Simulation summary

formula; symmetry; method; μ_orb(PBE) of the highest-moment atom [μB]
Co2IrPd2; I4/mmm; PBE with spin-orbit coupling in second variation; 0.109